compound	space group	functional	volume of the conventional unit cell (4 atoms) [Å³]	volume per atom [Å³]
tetragonal YZr$_{2}$Ni	P4mm	DFT (r2SCAN)	87.20	21.80